La3Pd3Zn (space group Cmcm) was studied in r²SCAN, where its ε″ (interband, 0.5 eV) equals 71, its ε″ (interband, 0.75 eV) equals 54, its ε″ (interband, 1 eV) equals 45, its ε″ (interband, 1.25 eV) equals 34, its ε″ (interband, 1.5 eV) equals 24 and its ε″ (interband, 2 eV) equals 14.
Within r²SCAN+rVV10 shifted to the HSE06 gap, NaOsBr6 (space group C2/c) is found to have a calculated absorption onset relative to the band gap of 0.10 eV, a photon energy at which the direct absorption coefficient reaches 10 μm⁻¹ of 1.71 eV, a direct optical absorption coefficient α at λ = 589 nm of 35 per μm and an ideal solar cell efficiency for a 0.5 μm thick absorber with direct absorption only of 29.5 %.
Within r²SCAN, rock-salt ZnO (space group Fm-3m) is found to have an average LO phonon energy of 67 meV.
Within HSE06 + SOC, BiRhSe (space group P213) is found to have a σ/τ (undoped, 300 K) of 0.00017 ×10¹⁸ per Ω m s, a σ/τ (undoped, 600 K) of 0.084 ×10¹⁸ per Ω m s and a σ/τ (undoped, 900 K) of 0.85 ×10¹⁸ per Ω m s.
Within r²SCAN+rVV10, ZrAt2Br (space group Cmcm) is found to have an ε″ (interband, 3 eV) of 5.9 and an ε″ (interband, 5 eV) of 6.3.
the TiS3(100) surface (space group P21/m) (S termination above S and Ti, from the bulk band edges) was studied in HSE06, where its surface electron affinity equals 4.53 eV.
A missing W atom in Mg3WO6 (space group R-3) (3b site (0, 0, 0.5)) was studied in r²SCAN with HSE06 band edges, where its (-5/-4) charge transition level above the VBM equals 3.39 eV, its (-5/-4) charge transition level below the CBM equals 1.42 eV, its (-6/-5) charge transition level above the VBM equals 4.01 eV and its (-6/-5) charge transition level below the CBM equals 0.80 eV.
Substitutional P on the Si site in orthorhombic MgSiO3 perovskite was studied in r²SCAN with HSE06 band edges, where its emission bandwidth at 300 K for hole capture by a center of charge -1 equals 0.93 eV.